Simulation summary

## orthorhombic KSnO(PO$_{4}$) (space group Pna2$_{1}$, no. 33), interstitial tin (Sn$_{\mathrm{i}}$), in the growth environment that most promotes this defect
r2SCAN with HSE06 band edges results
remark: further charges may be stable
formation energy at the VBM for charge state +4: -4.97 eV
formation energy at the VBM for charge state +3: -5.04 eV
formation energy at the VBM for charge state +2: -4.70 eV

## tetragonal MgP$_{2}$ (space group P4$_{3}$2$_{1}$2, no. 96), selenium replacing phosphorus (SeP), 8b (0.02 0.02 0.63), allowed μ$_{i}$ giving the lowest defect E$_{form}$
r2SCAN with HSE06 band edges results
formation energy at the VBM for charge state +1: 0.72 eV
formation energy at the VBM for charge state 0: 2.17 eV
formation energy at the VBM for charge state -1: 3.68 eV

## chalcostibite copper antimony disulphide, interstitial antimony (Sb$_{\mathrm{i}}$), in the growth environment that most promotes this defect
r2SCAN+rVV10 with HSE06 band edges results
remark: further charges may be stable
formation energy at the VBM for charge state +3: 0.49 eV
formation energy at the VBM for charge state +2: 1.89 eV
formation energy at the VBM for charge state +1: 1.73 eV
formation energy at the VBM for charge state 0: 2.69 eV
formation energy at the VBM for charge state -1: 3.58 eV

## ilmenite-type lithium metaniobate (space group R-3, no. 148), lithium vacancy (VLi), in the growth environment that most promotes this defect
r2SCAN with HSE06 band edges results
formation energy at the VBM for charge state +2: 0.61 eV
formation energy at the VBM for charge state -1: 3.93 eV